DFT results

YZn₃InO₆ (yttrium zinc indium oxide) [R3m, #160] by PBEsol => frequency of the lowest Γ-point optical mode (negative values denote imaginary frequencies) 47.62 cm-1
Ta₂Mn₃Si (tantalum manganese silicide) [R3̄m, #166] by r2SCAN => frequency of the lowest Γ-point optical mode (negative values denote imaginary frequencies) 148.7 cm-1
TiIrRhPt intermetallic [Pmmm, #47] by vdW-DF3-opt2 => frequency of the lowest Γ-point optical mode (negative values denote imaginary frequencies) 121.7 cm-1
Cs₂MoOBr₅ [I4mm, #107], (001) biaxial strain, ε = -3% by PBEsol => frequency of the lowest Γ-point optical mode (negative values denote imaginary frequencies) 13.50 cm-1
RhAu intermetallic [I4₁/amd, #141] by r2SCAN => frequency of the lowest Γ-point optical mode (negative values denote imaginary frequencies) 121.2 cm-1
HfNi2Cu [I-4m2] by SevenNet-l3i5 (machine-learned potential) => frequency of the lowest Γ-point optical mode (negative values denote imaginary frequencies) 131.4 cm-1
KCaBr3 [Cmcm], -2.25% biaxial strain in the (001) plane by HSE06 => frequency of the lowest Γ-point optical mode (negative values denote imaginary frequencies) 39.63 cm-1
HfZrMo₄ intermetallic [F4̄3m, #216] by MACE-MPA-0 (machine-learned potential) => frequency of the lowest Γ-point optical mode (negative values denote imaginary frequencies) 104.1 cm-1
UH2O4 [Cmce], +3% biaxial strain in the (100) plane, other dimensions held by PBEsol => frequency of the lowest Γ-point optical mode (negative values denote imaginary frequencies) 52.70 cm-1, one-third of the trace of the high-frequency dielectric tensor 4.116, n_avg (long-wavelength limit, mean over directions) 2.029; vs observed: unstrained UH2O4 (β, Pbca): refractive index 1.745 (at 589 nm, middle principal value)
Li₃PTeSe₃ [Cm, #8], (100) biaxial strain, ε = +0.75% by PBEsol => frequency of the lowest Γ-point optical mode (negative values denote imaginary frequencies) 35.33 cm-1, one-third of the trace of the high-frequency dielectric tensor 6.199, n_avg (long-wavelength limit, mean over directions) 2.490
AuAgCu₂ intermetallic [P4/mmm, #123] by HSE06 => frequency of the lowest Γ-point optical mode (negative values denote imaginary frequencies) 95.20 cm-1
SrRhSi [P4/nmm], on the lattice of SrCoSi by HSE06 => frequency of the lowest Γ-point optical mode (negative values denote imaginary frequencies) 96.21 cm-1
In₂GaSbAs₂ [I4̄m2, #119] by PET-MAD-S 1.6 (machine-learned potential) => frequency of the lowest Γ-point optical mode (negative values denote imaginary frequencies) 44.81 cm-1, Tr(κ_L)/3 at room temperature 9.722 W/(m K), κ_L perpendicular to c at room temperature 10.96 W/(m K), phonon thermal conductivity along the c-axis at room temperature 7.245 W/(m K), average lattice thermal conductivity of the isotopically pure crystal at room temperature 9.772 W/(m K)
Mg₆CdAl intermetallic [P4/mmm, #123] by SevenNet-l3i5 (machine-learned potential) => frequency of the lowest Γ-point optical mode (negative values denote imaginary frequencies) 77.60 cm-1
ZrGa₂Si (zirconium gallium silicide) [P4/mmm, #123] by PBEsol (remark: doubtful) => frequency of the lowest Γ-point optical mode (negative values denote imaginary frequencies) -132.5 cm-1
Ga2Al4P3As3 [Pmm2] by PET-OMAD-S+D3(BJ) (machine-learned potential) => frequency of the lowest Γ-point optical mode (negative values denote imaginary frequencies) 55.19 cm-1
Ta₄NiIr₇ intermetallic [C2/m, #12], (001) biaxial strain, ε = +2% by HSE06 => frequency of the lowest Γ-point optical mode (negative values denote imaginary frequencies) 43.55 cm-1
TiCo₆Ge₅ (titanium cobalt germanide) [Cmmm, #65] by PBEsol => frequency of the lowest Γ-point optical mode (negative values denote imaginary frequencies) 79.83 cm-1
GaAl₃N₃Bi [P3m1, #156] by LDA => frequency of the lowest Γ-point optical mode (negative values denote imaginary frequencies) 28.29 cm-1
Al₅As₂P₃ [R3m, #160], (0001) biaxial strain, ε = +0.75% by r2SCAN => frequency of the lowest Γ-point optical mode (negative values denote imaginary frequencies) 64.83 cm-1, one-third of the trace of the high-frequency dielectric tensor 7.686, n_avg (long-wavelength limit, mean over directions) 2.772, linear birefringence (e-ray index minus o-ray index) -0.013
C11b Ti₂Pd by GAM => frequency of the lowest Γ-point optical mode (negative values denote imaginary frequencies) 169.4 cm-1
Mg₂CaBN₃ [P6₃/mmc, #194], (0001) biaxial strain, ε = -1.5% by r2SCAN (remark: doubtful) => frequency of the lowest Γ-point optical mode (negative values denote imaginary frequencies) 46.64 cm-1
Sr₂Co₄CuSb₃ (strontium cobalt copper antimonide) [P4̄m2, #115] by SevenNet-l3i5 (machine-learned potential) => frequency of the lowest Γ-point optical mode (negative values denote imaginary frequencies) 32.55 cm-1
BaSrPBr [R3m, #160] by vdW-DF => frequency of the lowest Γ-point optical mode (negative values denote imaginary frequencies) 58.06 cm-1